Computed values

Q: What does r²SCAN give for NdC4SeI (space group P-3m1)?
A: The unit cell volume (Z = 2) is 315.1 Å³.

Task: estimate the HSE result for Rh2CoBi (space group I4/mmm) (remark: doubtful: it relaxed to a cell whose proportions differ from the given one's by over 8%).
Answer: unit cell volume 125.2 Å³ and number of formula units Z 2

Q: What does PET-MAD-S 1.6 (machine-learned potential) give for monoclinic Be2Zn3Se2Te3 (space group No. 8)?
A: The unit cell volume is 477.4 Å³ and the number of formula units Z is 2.

Task: estimate the PBEsol+D3(BJ) result for orthorhombic Ga2SbAs (space group No. 31).
Answer: unit cell volume 199.2 Å³, number of atoms in the cell 8 and volume per atom 24.90 Å³

Q: What does PET-OMat-S+D3(BJ) (machine-learned potential) give for monoclinic Mo2WSe6 (space group No. 8)?
A: The unit cell volume is 356.2 Å³ and the number of formula units Z is 2.

Task: estimate the PET-OMat-S (machine-learned potential) result for tetragonal NbRh2Al (space group No. 123).
Answer: unit cell volume (Z = 1) 59.03 Å³

Q: What does r²SCAN+rVV10 give for NaCl-type silver monoiodide?
A: The unit cell volume is 223.6 Å³ and the number of atoms in the cell is 8.

Task: estimate the r²SCAN result for Ag3SBr (space group R32).
Answer: unit cell volume (hexagonal axes, 15 atoms) 343.9 Å³

Q: What does r²SCAN give for ScZr2NbO (space group P4/mmm)?
A: The unit cell volume (Z = 1) is 88.50 Å³.

Q: What does HSE give for monoclinic Pb2MgZnTe4 (space group No. 6)?
A: The unit cell volume (8 atoms) is 305.8 Å³.

Q: What does GGA-PBEsol give for half-Heusler HfCoSb?
A: The unit cell volume (12 atoms) is 215.4 Å³.

Task: estimate the r²SCAN result for monoclinic Cu2Al2TeSe3 (space group No. 5).
Answer: unit cell volume (16 atoms) 367.7 Å³ and volume per atom 22.98 Å³

Q: What does GGA-PBE give for InScN2 (space group P3m1)?
A: The unit cell volume is 60.82 Å³ and the number of formula units Z is 1.

Q: What does GGA-PBEsol give for monoclinic Ba5AsP7 (space group No. 8)?
A: The unit cell volume is 757.4 Å³ and the number of atoms in the cell is 26.

Task: estimate the PET-MAD-S 1.6 (machine-learned potential) result for rhombohedral GaAl7P8 (space group No. 160).
Answer: unit cell volume (hexagonal axes) 982.9 Å³ and number of formula units Z 3

Task: estimate the SevenNet-l3i5 (machine-learned potential) result for orthorhombic HfZr2MoN4 (space group No. 47).
Answer: unit cell volume (Z = 1) 94.03 Å³

Q: What does PET-OMat-S (machine-learned potential) give for cubic CeSb (cerium monoantimonide) (space group No. 225)?
A: The unit cell volume (Z = 4) is 268.5 Å³ and the volume per atom is 33.57 Å³.

Task: estimate the SevenNet-0 (machine-learned potential) result for hexagonal YCu3B2 (space group No. 191).
Answer: unit cell volume (6 atoms) 74.08 Å³

Task: estimate the r²SCAN+U result for monoclinic KTl2PuBr6 (space group No. 14).
Answer: unit cell volume (20 atoms) 741.0 Å³

Task: estimate the r²SCAN+rVV10 result for rhombohedral TlAsSe3 (space group No. 160).
Answer: unit cell volume (hexagonal axes) 370.7 Å³ and number of atoms in the cell 15

Q: What does SevenNet-l3i5 (machine-learned potential) give for monoclinic Pt3NiGe2Si2 (space group No. 6)?
A: The unit cell volume (Z = 1) is 122.0 Å³.

Q: What does r²SCAN give for orthorhombic Zn2AlNO2 (space group No. 36)?
A: The unit cell volume (24 atoms) is 270.5 Å³.

Q: What does r²SCAN+rVV10 give for orthorhombic Zn4Te3S (space group No. 31)?
A: The unit cell volume is 410.9 Å³, the number of atoms in the cell is 16 and the volume per atom is 25.68 Å³.

Q: What does GGA-PBEsol give for tetragonal LaCo2Ag (space group No. 123)?
A: The unit cell volume (4 atoms) is 65.07 Å³ and the volume per atom is 16.27 Å³.